{"formula": "AsRhSb", "sg": "Pmn2_1, No. 31", "xc": "r2SCAN+rVV10", "net moment per formula unit [μB]": 0.00}
{"formula": "CuIrZr4", "sg": "I422, No. 97", "xc": "r2SCAN", "total magnetic moment per formula unit [μB]": 0.00}
{"formula": "Br12Cs4Mn3", "sg": "Cmmm, No. 65", "xc": "r2SCAN+U", "total spin moment [μB per formula unit]": 0.00}
{"formula": "Mn3Pt", "sg": "Pm-3m, No. 221", "xc": "PBE", "remark": "not the ground state; doubtful", "magnetic moment [μB per formula unit]": 2.30}
{"formula": "Bi2NaTe2Y3", "sg": "R-3m, No. 166", "xc": "r2SCAN+rVV10", "total spin moment [μB/formula unit]": 0.00}
{"formula": "Bi2Cs3In", "sg": "Ibam, No. 72", "xc": "r2SCAN+rVV10", "total magnetic moment [μB per formula unit]": 0.00}
{"formula": "Ca3Ag5F12", "sg": "P-62m", "xc": "r2SCAN", "net moment per formula unit [μB]": 1.0}
{"formula": "F5FrKMn", "sg": "Pmmm, No. 47", "xc": "r2SCAN+rVV10", "total magnetic moment per formula unit [μB]": 0.00}
{"formula": "B6Hf2Ta", "sg": "P6_3/mmc, No. 194", "xc": "r2SCAN", "net moment [μB/formula unit]": 0.00}
{"formula": "AcLaN2", "sg": "Pmn2_1, No. 31", "xc": "r2SCAN+rVV10", "total magnetic moment [μB per formula unit]": 0.00}
{"formula": "Rh5W", "sg": "Cmmm, No. 65", "xc": "revTPSS", "total spin moment [μB/formula unit]": 0.00}
{"formula": "FeOSe2Y", "sg": "C2/m, No. 12", "xc": "r2SCAN", "remark": "another spin order may be lower", "total spin moment per formula unit [μB]": 3.25}
{"formula": "GdRu2Sb", "sg": "Fm-3m", "xc": "r2SCAN", "remark": "the magnetic order is undecided", "net magnetic moment [μB per formula unit]": 0.00}
{"formula": "CeRu2Si2", "sg": "I4/mmm, No. 139", "xc": "PBEsol", "net magnetic moment [μB per formula unit]": 0.27}
{"formula": "FeIr3Ru", "sg": "C2/m, No. 12", "xc": "HSEsol", "remark": "other calculations of this phase find no net moment", "net magnetic moment [μB/formula unit]": 3.6}
{"formula": "Au2Ta5V", "sg": "P-4m2, No. 115", "xc": "LDA", "remark": "another spin order may be lower", "net moment [μB/formula unit]": 0.95}
{"formula": "CoGa2Ni", "sg": "Fm-3m, No. 225", "xc": "r2SCAN", "magnetic moment per formula unit [μB]": 1.37}
{"formula": "LaSnBi", "sg": "Cmcm", "xc": "PBE", "total spin moment [μB per formula unit]": 0.00}
{"formula": "rock-salt SbSn", "sg": "Fm-3m, No. 225", "xc": "PBE", "net magnetic moment [μB per formula unit]": 0.00}
{"formula": "In2SSc2", "sg": "R-3m, No. 166", "xc": "r2SCAN", "total spin moment per formula unit [μB]": 0.00}
{"formula": "Ta3Nb2", "sg": "I4/mmm", "xc": "optB86b-vdW", "total magnetic moment [μB per formula unit]": 0.00}
{"formula": "AuHfO5Tl", "sg": "P1, No. 1", "xc": "r2SCAN", "magnetic moment per formula unit [μB]": 0.00}
{"formula": "BKPt", "sg": "P-6m2, No. 187", "xc": "r2SCAN", "magnetic moment [μB/formula unit]": 0.00}
{"formula": "Ag3Co", "sg": "Pmmm, No. 47", "xc": "PBE", "remark": "another spin order may be lower", "magnetic moment per formula unit [μB]": 1.67}
{"formula": "Heusler AlMn2V", "xc": "r2SCAN", "remark": "doubtful", "total spin moment per formula unit [μB]": 4.17}
{"formula": "InNbO4", "sg": "P2/c", "xc": "HSE06", "total magnetic moment per formula unit [μB]": 0.00}
{"formula": "Co3Ge4RuY2", "sg": "P-4m2, No. 115", "xc": "PBEsol", "remark": "another spin order may be lower", "net moment per formula unit [μB]": 0.64}
{"formula": "ErGeSn", "sg": "Cmcm, No. 63", "xc": "r2SCAN", "remark": "another spin order may be lower", "magnetic moment [μB per formula unit]": 2.94}
{"formula": "CrSe2", "sg": "R-3m, No. 166", "xc": "HSE06", "remark": "another spin order may be lower", "total magnetic moment [μB/formula unit]": 2.36}
{"formula": "BeSe2Zn", "sg": "I-42d, No. 122", "xc": "r2SCAN", "total spin moment [μB per formula unit]": 0.00}
{"formula": "Lu3OTi", "sg": "Pm-3m, No. 221", "xc": "TM", "remark": "another spin order may be lower", "total magnetic moment per formula unit [μB]": 2.00}
{"formula": "BBa3O6V", "sg": "P2_1, No. 4", "xc": "r2SCAN", "magnetic moment per formula unit [μB]": 0.00}